DFT results

According to r²SCAN, hexagonal FeTa3S6 in P6_322, hexagonal has a volumetric mass density of 7.39 g/cm³, an E_hull (compound itself excluded from the hull) of -12 meV atom⁻¹, a cohesive energy (E_coh) of 5.79 eV per atom and a total DOS at the Fermi energy of 0.32 per eV per atom.
According to r²SCAN, trigonal KPd2Se3 in P-3m1, trigonal (element: Pd) has an average screening contribution to the Pd 3d5/2 shift of 1.12 eV.
According to an optimally tuned hybrid (PBE-based), tetragonal NaBeAs in P4/nmm, tetragonal has a tuned short-range Fock exchange fraction α of 28.4 % and a second central moment of the Wannier function used in the tuning procedure of 3.08 Å².
According to GGA-PBE, orthorhombic Ni2AlSi in Pmc2_1, orthorhombic has an incompressibility of 147 GPa.